LiSrPO4 (P31c, no. 159) by DFT (r2SCAN) => static dielectric constant 7
RbYHg2F8 (C2/m) by r2SCAN shifted to the HSE06 gap => real part of the refractive index for E ∥ b at 589 nm 1.60, refractive index n for 589 nm light polarised at 21° to the c axis 1.61, refractive index at 589 nm in a direction 13° from the a axis 1.62
K3SnIrCl8 (Pmn21) by r2SCAN+rVV10 => B/G 2.05, longitudinal wave velocity 3.04 km/s, transverse acoustic velocity 1.65 km/s, Debye sound velocity v_D 1.84 km/s, T_D 184 K, κ_ph,min 0.40 W/(m K)
SrLa2Pt2 (P4/mbm) by DFT (r2SCAN) => total DOS at the Fermi energy calculated with SOC 0.82 per eV per atom
Li3CrO4Cl (P4/nmm, no. 129) by DFT (r2SCAN) => mean atomic volume 12 Å³/atom
Cu2SnTe3 (Imm2, no. 44) by r2SCAN+rVV10 => 3d-projected local density of states at the Fermi level per eV per copper atom 0.049, 5s-projected local density of states at the Fermi level per eV per tin atom 0.025, 5p-projected local density of states at the Fermi level per eV per tin atom 0.014, 5s-projected local density of states at the Fermi level per eV per tellurium atom 0.003, 5p-projected local density of states at the Fermi level per eV per tellurium atom 0.081
Sr2CoGe2O7 (P-42_1m, no. 113) by r2SCAN+U => n-type DOS effective mass 0.43 m₀, 300 K effective density of conduction-band states N_C 7.1e+18 cm⁻³, ΔE to next CB (same spin) 1.51 eV, hole eff. mass 26 m₀, hole DOS effective mass 15 m₀, 300 K effective density of valence-band states N_V 1.5e+21 cm⁻³
CrPd5Pt2 (Pbam, no. 55) by DFT (r2SCAN) => net spin moment 0.0 μ_B/atom
Co5(P2O7)4 (P-1, no. 2) by r2SCAN+U => mean Bader effective charge Q_B of Co 1.83 e, mean Bader effective charge Q_B of P 3.88 e, mean Bader effective charge Q_B of O -1.44 e
BaAs2Te2Se6 (P-1, no. 2) by hybrid DFT (HSE06) => theoretical bandgap 1.1 eV
PdCuZnAl (F-43m, no. 216) by DFT (r2SCAN) => mean atomic volume 13 Å³/atom
HfTiVN3 (P3m1), +1.6% biaxial strain in the (0001) plane by PET-OMat-S (machine-learned potential) (remark: without LO-TO splitting) => ω_max(Γ) 554 cm⁻¹
BeSnAsP (Cc, no. 9) by hybrid DFT (HSE06) => mean atomic volume 21 Å³/atom
Mn2FeB2 (P4/mbm) by DFT (r2SCAN) => net spin moment 1.3 μ_B/atom
film of ScRe2 on c-BN (001) by DFT (r2SCAN) => interfacial energy 3.88 J m⁻²
V2O3F3 (C2, no. 5) by r2SCAN+U => E_form -2.6 eV/atom
Cs2InBr5 (Pnma) by hybrid DFT (HSE06) => theoretical bandgap 3.1 eV
Cu2BeSiS4 (I-42m, no. 121) by DFT (r2SCAN) => n-type DOS effective mass 0.92 m₀, 300 K effective density of conduction-band states N_C 2.2e+19 cm⁻³, energy distance from the lowest conduction band to the next 0.07 eV, hole eff. mass 0.90 m₀, hole DOS effective mass 1.8 m₀, 300 K effective density of valence-band states N_V 5.9e+19 cm⁻³
Zr5Sn3O16 (P1, no. 1) by MACE-MPA-0 (machine-learned potential) => E_form -2.8 eV/atom
CaLaNiZn (Amm2, no. 38) by DFT (r2SCAN) => plasma frequency ω_p 2.89 eV, RMS Fermi velocity 3.69 ×10⁵ m/s, ρ·λ 23.0 ×10⁻¹⁶ Ω m², minimum plasma energy ħω_p 2.80 eV, largest principal plasma frequency 3.01 eV, resistivity scaling figure of merit ρλ for the best axis 20.6 ×10⁻¹⁶ Ω m²
Fe4Al3 (I4/mmm, no. 139), uniaxial [001] strain of +1.5% by PET-OMat-S (machine-learned potential) => lowest optical phonon frequency at Γ (imaginary shown as negative) 124.5 cm⁻¹
CsHI3 (P-1, no. 2) by r2SCAN+rVV10 => E_form -0.7 eV/atom
La2YPt9 (R-3m, no. 166) by DFT (r2SCAN) => interband contribution to ε_2 at 0.5 eV 90, interband contribution to ε_2 at 0.75 eV 51, interband contribution to ε_2 at 1 eV 30, interband contribution to ε_2 at 1.25 eV 36, interband contribution to ε_2 at 1.5 eV 34, interband contribution to ε_2 at 2 eV 23
LaRhIrGa2 (P4/nmm, no. 129) by DFT (r2SCAN) => unscreened intraband plasma energy 3.75 eV, lowest unscreened intraband plasma energy over electric-field directions 2.76 eV, lowest volume plasmon energy E_p 13.54 eV, solar absorptance at zero transmittance 42 %, light transmittance τ_v of a 10 nm layer 21 %, spectral extent of optical hyperbolicity 0.00 eV